- (20-1)-oriented Sc<sub>5</sub>GeSe<sub>5</sub> surface (C2/m), terminated by Sc<sub>3</sub>GeSe<sub>2</sub> over Sc<sub>2</sub>Se<sub>3</sub> and, on the other side, terminated by Sc<sub>2</sub>Se<sub>3</sub> over Sc<sub>3</sub>GeSe<sub>2</sub>: r2SCAN meta-GGA averaged surface energy E<sub>surf</sub> 0.61 J/m2, mean surface stress (f<sub>xx</sub> + f<sub>yy</sub>)/2 (tension positive) 1.3 N/m
- (001)-oriented Sc<sub>2</sub>V<sub>3</sub>Si<sub>4</sub> surface (P4<sub>1</sub>2<sub>1</sub>2), terminated by V over Sc and, on the other side, terminated by Sc over 2 Si: r2SCAN meta-GGA averaged surface energy E<sub>surf</sub> 2.30 J/m2, mean surface stress (f<sub>xx</sub> + f<sub>yy</sub>)/2 (tension positive) 1.1 N/m
- (10-1)-oriented CsVF<sub>4</sub> surface (P2/c), terminated by 3 F over 2 V and, on the other side, terminated by Cs<sub>2</sub>F<sub>2</sub> over 3 F: r2SCAN+U averaged surface energy E<sub>surf</sub> 0.52 J/m2, energy of occupied surface states above the valence band maximum 0.30 eV, mean surface stress (f<sub>xx</sub> + f<sub>yy</sub>)/2 (tension positive) -0.1 N/m
- Sb8S9 (R-3m), (0001) surface, ending in S over Sb, S, Sb, S and Sb and, on the other side, ending in S over Sb, S, Sb, S, S, Sb, S, Sb, S and Sb: r2SCAN+rVV10 averaged surface energy E<sub>surf</sub> 0.15 J/m2, E<sub>cleav</sub> 18.6 meV/Å², mean surface stress (f<sub>xx</sub> + f<sub>yy</sub>)/2 (tension positive) 0.1 N/m